Calculated properties

crystal	space group	functional	volume of the unit cell [Å³]	number of formula units Z
Li<sub>3</sub>UO<sub>4</sub>	I4/mmm, #139	HISS	165.5	2